Computed values

r2SCAN+rVV10 gives Im-3m Mo(110) on Pnma LaBO3(100) (remark: this method failed a lab check: work of separation) an ideal work of separation (W$_{sep}$) of 1.58 J m-2.
r2SCAN+rVV10 gives monoclinic lanthanum disilicate (011) with a tetragonal Y$_{2}$BiO$_{2}$(001) overlayer (remark: this method failed a lab check: work of separation) an ideal work of separation (W$_{sep}$) of 0.33 J m-2.